{"formula": "calcite-type iron borate (011̄2)", "case": "terminated by half a plane of BO, with O beneath, from the bulk band edges", "xc": "r²SCAN+U", "CBM depth below vacuum [eV]": 5.63}
{"formula": "HfTi2Ni2Pd2As4", "sg": "Pm", "xc": "DFT-r2SCAN", "plasma frequency ωp [eV]": 0.85, "Fermi-surface rms average of vF [×10⁵ m/s]": 1.60, "product of electrical resistivity ρ and carrier mean free path λ [×10⁻¹⁶ Ω m²]": 120, "smallest principal plasma frequency [eV]": 0.52, "max. plasma freq. [eV]": 1.06, "product of resistivity and electron mean free path along the most favourable axis [×10⁻¹⁶ Ω m²]": 75.8}
{"formula": "C₈H₁₄O₁₀S₂", "sg": "P2₁, monoclinic", "xc": "r²SCAN+rVV10", "calculated band gap [eV]": 5.22}
{"formula": "EuBrCl", "sg": "Pnma, orthorhombic", "xc": "r²SCAN+rVV10", "depth of the opposite-spin VBM below the overall VBM [eV]": 3.46, "fully spin-polarised energy range at the bottom of the conduction band [eV]": 0.47}
{"formula": "Fe3CoPdIr", "sg": "P3m1", "xc": "DFT-PBEsol", "theoretical density [g/cm3]": 11.68, "average nearest-neighbour interatomic distance [Å]": 2.429, "lattice constant a [Å]": 4.118, "lattice constant c [Å]": 5.083, "mean distance between the iridium site and the 11 closest atoms [Å]": 2.607}
{"formula": "Ta₂HfC₂", "sg": "Immm, orthorhombic", "xc": "r²SCAN, harmonic", "highest phonon frequency calculated with r2SCAN [cm-1]": 713, "lowest cell-doubling phonon frequency (r2SCAN, negative if imaginary) [cm-1]": 46, "r2SCAN ratio of the top to the bottom of the first phonon gap (1 if gapless)": 2.67, "volumetric lattice heat capacity CV/V at 298 K from r2SCAN harmonic phonons [MJ/(m³·K)]": 2.32}
{"formula": "Ni₆MnV", "sg": "P4/mmm, tetragonal", "xc": "DFT-r2SCAN", "bulk modulus B [GPa]": 208}
{"formula": "GeSe₂O₆", "sg": "P2₁/c, monoclinic", "xc": "DFT-r2SCAN", "lowest zone-centre optic mode frequency (negative when imaginary) [cm-1]": 78.66, "mean electronic dielectric constant ε∞": 3.331, "direction-averaged n(0)": 1.825}
{"formula": "Ta₅As₂P₃", "sg": "P6̄m2, hexagonal", "xc": "DFT-PBEsol", "c33 [GPa]": 420.6, "c44 [GPa]": 206.9, "Hill-averaged Poisson ratio": 0.242, "longitudinal wave speed cL in a polycrystal [km s⁻¹]": 5.616, "shear sound speed (polycrystalline) [km s⁻¹]": 3.278, "Debye temperature from elastic constants [K]": 429.0}
{"formula": "Ag₆La₅Ba", "sg": "Cmmm, orthorhombic", "xc": "DFT-r2SCAN", "formation energy [eV/atom]": -0.24}
{"formula": "Ag2ScBO4", "sg": "I-4", "xc": "DFT-HSE06", "calculated minimum direct energy gap [eV]": 2.943}
{"formula": "InMgSr₃", "sg": "Cmcm, orthorhombic", "xc": "DFT-r2SCAN", "energy width ΔE of the hyperbolic window [eV]": 0.00, "avg. Im ε_inter for λ from 800 to 2500 nm": 35}
{"formula": "Hg₄Te₂SeS", "sg": "I4̄2m, tetragonal", "xc": "r²SCAN+rVV10", "formation energy [eV/atom]": -0.17}
{"formula": "parkerite-type Bi₂Rh₃S₂", "xc": "r²SCAN+rVV10", "theoretical density [g/cm3]": 9.53, "formation energy with respect to competing phases [meV/atom]": 21, "atomization energy per atom [eV/atom]": 4.50, "electronic density of states at the Fermi level N(EF) [per eV per atom]": 0.30}
{"formula": "Al₄CuRh₅", "sg": "P4/mmm, tetragonal", "case": "neutral Rh antisite on the Al site (8-fold site), 40-atom simulation cell", "xc": "DFT-r2SCAN", "mean outward displacement of first-shell atoms from the defect site [Å]": 0.044, "maximum atomic displacement in the host lattice [Å]": 0.045}
{"formula": "TaWO5", "sg": "P-1", "xc": "DFT-HSE06", "calculated Eg^dir [eV]": 1.36}